{"compound": "SmSF", "space_group": "P4/nmm, #129", "method": "self-consistent phonons (a learned potential corrected by PBEsol, on DFT's structure as the potential relaxed it when warm)", "T_min for dynamical stability (SCPH, PBEsol-corrected MLIP) [K]": 0.0, "static SCPH frequency of the lowest cell-doubling mode at 300 K with a PBEsol-corrected potential [cm^-1]": 59, "lowest static ω_opt(Γ) (SCPH, 300 K, PBEsol-corrected potential) [cm^-1]": 87, "SCPH static-limit frequency of the lowest superlattice phonon at 300 K with a potential corrected to the PBEsol level [cm^-1]": 59, "phonon entropy S_ph (300 K, SCPH, PBEsol-corrected machine-learning force field) [J/(mol K)]": 83.1, "SCPH phonon free energy at 300 K using a machine-learned potential corrected to PBEsol [meV per atom]": -1.3}
{"compound": "DyHS", "space_group": "P-6m2, #187", "method": "self-consistent phonons (a learned potential corrected by PBEsol, on DFT's structure as the potential relaxed it when warm)", "T_min for dynamical stability (SCPH, PBEsol-corrected MLIP) [K]": 0.0, "static SCPH frequency of the lowest cell-doubling mode at 300 K with a PBEsol-corrected potential [cm^-1]": 94, "lowest static ω_opt(Γ) (SCPH, 300 K, PBEsol-corrected potential) [cm^-1]": 237, "static frequency ω of the lowest-lying q = 0 optical phonon (if a polar mode) at T = 300 K by SCPH on a PBEsol-corrected potential [cm^-1]": 237, "SCPH static-limit frequency of the lowest superlattice phonon at 300 K with a potential corrected to the PBEsol level [cm^-1]": 46, "phonon entropy S_ph (300 K, SCPH, PBEsol-corrected machine-learning force field) [J/(mol K)]": 61.8}
{"compound": "CdK2I2F2", "space_group": "I4/mmm, #139", "method": "self-consistent phonons (a learned potential corrected by PBEsol, on DFT's structure as the potential relaxed it when warm)", "T_min for dynamical stability (SCPH, PBEsol-corrected MLIP) [K]": 160, "static SCPH frequency of the lowest cell-doubling mode at 300 K with a PBEsol-corrected potential [cm^-1]": 13, "lowest static ω_opt(Γ) (SCPH, 300 K, PBEsol-corrected potential) [cm^-1]": 36, "SCPH static-limit frequency of the lowest superlattice phonon at 300 K with a potential corrected to the PBEsol level [cm^-1]": 9, "phonon entropy S_ph (300 K, SCPH, PBEsol-corrected machine-learning force field) [J/(mol K)]": 306.6, "SCPH phonon free energy at 300 K using a machine-learned potential corrected to PBEsol [meV per atom]": -58.1}